Calculated properties

Q: What does r2SCAN+rVV10 give for WO3 (P6/mmm)?
A: The cell volume V (Z = 1) is 42.21 Å³.

Task: estimate the r2SCAN+U result for tetragonal CaMnF4 (#123).
Answer: conventional cell volume (Z = 1) 74.76 Å³

Task: estimate the MACE-MPA-0 (machine-learned potential) result for tetragonal CaVSi (#129).
Answer: unit-cell volume (Z = 2) 126.4 Å³ and volume per atom 21.06 Å³

Q: What does r2SCAN+SOC give for rhombohedral lithium auride (#166)?
A: The volume of the conventional unit cell (hexagonal axes, 6 atoms) is 87.06 Å³.

Task: estimate the r2SCAN+SOC result for In3PAsSb (P3m1).
Answer: volume of the unit cell (6 atoms) 178.1 Å³

Q: What does LDA give for In3AlN4 (P3m1)?
A: The conventional cell volume (8 atoms) is 111.0 Å³ and the volume per atom is 13.87 Å³.

Task: estimate the r2SCAN+rVV10 result for tetragonal BaGeN2 (#122).
Answer: cell volume V (16 atoms) 249.4 Å³

Q: What does r2SCAN+rVV10 give for orthorhombic MgIn2Se2S2 (#74)?
A: The unit cell volume (Z = 4) is 662.8 Å³ and the volume per atom is 23.67 Å³.

Q: What does LDA give for orthorhombic AsTaO4 (#65)?
A: The unit cell volume (12 atoms) is 142.5 Å³ and the volume per atom is 11.87 Å³.

Task: estimate the PBE+D3(BJ) result for rhombohedral WSTe (#160).
Answer: cell volume (hexagonal axes, Z = 3) 185.1 Å³

Q: What does PBEsol give for Cd5Cu (Cmmm)?
A: The cell volume V is 227.8 Å³ and the number of formula units Z is 2.

Q: What does HSE06 give for monoclinic gallium antimonide (#12)?
A: The unit cell volume is 233.6 Å³ and the number of formula units Z is 4.

Task: estimate the r2SCAN result for orthorhombic La3Cu4Sn4 (#71).
Answer: unit cell volume (Z = 2) 504.0 Å³

Q: What does r2SCAN give for monoclinic Nb4C3 (#12)?
A: The unit cell volume is 175.9 Å³ and the number of formula units Z is 2.

Task: estimate the PBEsol result for Sc4AlGa3 (Cm).
Answer: volume of the unit cell 306.9 Å³ and number of formula units Z 2

Q: What does optB86b-vdW give for monoclinic tantalum triselenide (#11)?
A: The unit-cell volume (16 atoms) is 348.8 Å³ and the volume per atom is 21.80 Å³.